NH4CsF2 (#62) / r²SCAN / C11 24.3 GPa / C12 11.6 GPa / C13 11.2 GPa / C22 36.5 GPa / C23 14.5 GPa / C33 29.2 GPa
CuGd3O6 (#2) / r²SCAN / C11 228 GPa / C12 103 GPa / C13 125 GPa / C22 329 GPa / C23 65.5 GPa / C33 163 GPa
SiP (silicon phosphide) (#12) / r2SCAN+rVV10 / C46 21.5 GPa
Al3RhLa (#107) / r²SCAN / C11 144 GPa / C12 47.0 GPa / C13 75.4 GPa / C33 150 GPa / C44 39.0 GPa / C66 34.5 GPa
Sr2Cu2HfSe5 (C2/m) / r²SCAN / C46 6.3 GPa
In6AgSr (#123) / r²SCAN / C11 57.4 GPa / C12 38.9 GPa / C13 36.6 GPa / C33 75.8 GPa / C44 15.0 GPa / C66 13.0 GPa
La2Au3Ge (Pmm2) / r²SCAN / C44 36.1 GPa / C55 17.3 GPa / C66 25.8 GPa
CrCa2SbO6 (#11) / r2SCAN+U / C44 111 GPa / C55 101 GPa / C66 94.4 GPa / C15 2.4 GPa / C25 -2.9 GPa / C35 -0.7 GPa
Pt8Fe2V (#12) / r²SCAN / C11 356 GPa / C12 200 GPa / C13 148 GPa / C22 315 GPa / C23 191 GPa / C33 367 GPa
C4H5LiO6 (P21) / r2SCAN+rVV10 and r2SCAN / C11 38.7 GPa / C12 19.6 GPa / C13 23.4 GPa / C22 33.5 GPa / C23 14.7 GPa / C33 76.7 GPa
ZnSeO3·H2O (#14) / r2SCAN+rVV10 / C46 -4.0 GPa
MnNbAs (#62) / r²SCAN / C11 261 GPa / C12 141 GPa / C13 90.1 GPa / C22 248 GPa / C23 114 GPa / C33 221 GPa
huangite (CaAl6S4O28H12) / r2SCAN+rVV10 / C11 199 GPa / C12 51.7 GPa / C13 35.3 GPa / C33 78.0 GPa / C44 47.3 GPa / C14 -0.4 GPa
C22H22CoN8O6S2 (#2) / r2SCAN+rVV10 / C24 3.0 GPa / C25 -2.6 GPa / C26 4.0 GPa / C34 -1.6 GPa / C35 1.8 GPa / C36 -0.2 GPa
Cr3O5 (#15) / r2SCAN+U / C11 328 GPa / C12 135 GPa / C13 147 GPa / C22 413 GPa / C23 133 GPa / C33 376 GPa
Mg5Pd6Au (Immm) / r²SCAN / C11 175 GPa / C12 103 GPa / C13 76.6 GPa / C22 138 GPa / C23 102 GPa / C33 169 GPa
C28H20Cl6FeN4 (#2) / r2SCAN+rVV10 / C44 10.8 GPa / C55 6.3 GPa / C66 5.3 GPa / C14 1.2 GPa / C15 -1.4 GPa / C16 0.0 GPa
Al2CuLa8 (#12) / r²SCAN / C11 48.9 GPa / C12 29.8 GPa / C13 22.3 GPa / C22 65.3 GPa / C23 33.1 GPa / C33 57.3 GPa
AgCo(SeO4)2 (C2/m) / r2SCAN+U (remark: elastically unstable) / C11 75.6 GPa / C12 43.3 GPa / C13 32.7 GPa / C22 153 GPa / C23 55.3 GPa / C33 82.9 GPa
Au2GeTe (#166) / r²SCAN / C11 128 GPa / C12 76.4 GPa / C13 76.9 GPa / C33 108 GPa / C44 31.6 GPa / C14 22.5 GPa
CrSnTe3 (P21/m) / r2SCAN+rVV10 / C44 6.8 GPa / C55 10.7 GPa / C66 23.7 GPa / C15 1.4 GPa / C25 0.6 GPa / C35 1.0 GPa
orthorhombic yttrium chromite / r2SCAN+U / C44 93.7 GPa / C55 122 GPa / C66 123 GPa
Y3Si2 (#71) / r²SCAN / C11 146 GPa / C12 50.3 GPa / C13 52.9 GPa / C22 160 GPa / C23 37.1 GPa / C33 69.5 GPa
MnMgO2 (#11) / r2SCAN+U / C44 94.8 GPa / C55 87.8 GPa / C66 87.0 GPa / C15 -2.2 GPa / C25 13.2 GPa / C35 -21.5 GPa
NbS (niobium monosulfide) (#62) / r²SCAN / C11 217 GPa / C12 81.7 GPa / C13 131 GPa / C22 206 GPa / C23 60.1 GPa / C33 219 GPa
Pd2CoSe6 (#12) / r2SCAN+rVV10 (remark: elastically unstable) / C46 2.9 GPa
ScYLa2 (#12) / r²SCAN / C46 11.4 GPa
CoMn2B2 (#65) / r²SCAN / C44 168 GPa / C55 200 GPa / C66 174 GPa
Er3LaS6 (#11) / r²SCAN / C46 -1.3 GPa
MgWO4 (magnesium tungstate) (#13) / r²SCAN / C11 215 GPa / C12 125 GPa / C13 104 GPa / C22 218 GPa / C23 105 GPa / C33 141 GPa
Sc6O (Pnma) / r²SCAN / C11 154 GPa / C12 25.3 GPa / C13 33.7 GPa / C22 127 GPa / C23 60.8 GPa / C33 123 GPa
ScAu2Zn3 (P6/mmm) / r²SCAN / C11 188 GPa / C12 85.0 GPa / C13 77.1 GPa / C33 231 GPa / C44 45.7 GPa